Computed values

Within r2SCAN + SOC, Fr2FeF6 in I4/mmm is found to have a Fe orbital moment for magnetization along the a axis of -0.001 μB.
FrGaH₄ in P4₂/nmc was studied in r2SCAN shifted to the HSE06 gap, where its lowest photon energy with direct absorption coefficient α_dir ≥ 1 μm⁻¹ equals 5.92 eV, its calculated absorption edge offset above Eg equals 0.17 eV, its lowest photon energy with direct absorption coefficient α_dir ≥ 10 μm⁻¹ equals 6.11 eV, its α_direct at λ = 589 nm equals 0.00 per μm and its ideal solar cell efficiency for a 0.5 μm thick absorber with direct absorption only equals 0.0 %.
Within DFT (r2SCAN), La8PtAg2 in C2/m is found to have an Ag 4d electron count per atom (filled states) of 9.7 and an occupied Ag 4d band center relative to the Fermi level of -5.14 eV.
Sc₅Ge₂Sb₂ in Cmce was studied in DFT (r2SCAN), where its bulk modulus B0 equals 77 GPa.